Within r²SCAN, Tl<sub>2</sub>LiMnH<sub>6</sub> (P-3m1) (under 2 GPa pressure) is found to have a mean atomic volume of 11.8 A^3/atom.